Formula	Symmetry	Theory	Remark	Result
Ta10O7	I4/mmm	PBE	-	unit cell volume 458.3 Å³; number of atoms in the cell 34; volume per atom 13.48 Å³
Co3O9Sr4	No. 8	r2SCAN+U	-	unit cell volume (Z = 2) 406.4 Å³
ordered Zr0.75Hf0.25	No. 221	PBE	-	unit cell volume 92.01 Å³; number of atoms in the cell 4
V3SiC2	P63/mmc	r2SCAN	-	unit cell volume (Z = 2) 125.3 Å³; volume per atom 10.44 Å³
AlCdInO4	No. 160	SevenNet-0+D3(BJ) (machine-learned potential)	-	unit cell volume (hexagonal axes, Z = 3) 262.3 Å³
GaO2SeY	No. 99	TM	doubtful: the cell isn't fully relaxed	unit cell volume (Z = 1) 81.89 Å³
Ti2AlC	R-3m	r2SCAN	-	unit cell volume (hexagonal axes, 12 atoms) 167.0 Å³; volume per atom 13.92 Å³
Ti2Nb3Ga3	P63/mcm	r2SCAN	-	unit cell volume 263.8 Å³; number of atoms in the cell 16; volume per atom 16.49 Å³
CaGd2NTl	No. 74	r2SCAN	-	unit cell volume 464.4 Å³; number of atoms in the cell 20
ZrNi2Zn3	P6/mmm	r2SCAN+rVV10	-	unit cell volume (6 atoms) 83.01 Å³
Mg3AuAl4(HPO4)4(PO4)4·8H2O	No. 1	r2SCAN	-	unit cell volume (76 atoms) 776.0 Å³; volume per atom 10.21 Å³
BaSe2SrTe2Ti	No. 4	optB88-vdW	-	unit cell volume (14 atoms) 479.6 Å³
CoHgO2	No. 160	PBEsol	not the ground state	unit cell volume (hexagonal axes) 162.9 Å³; number of formula units Z 3
O6Sc2SrTi	No. 155	rigid-ion Morse (force field)	-	unit cell volume (hexagonal axes, Z = 3) 383.2 Å³
Te4Ti5Zr	No. 65	r2SCAN+D3(BJ)	-	unit cell volume 444.2 Å³; number of formula units Z 2; volume per atom 22.21 Å³
Lu16NbO64V15	No. 119	r2SCAN	-	unit cell volume 2461 Å³; number of formula units Z 2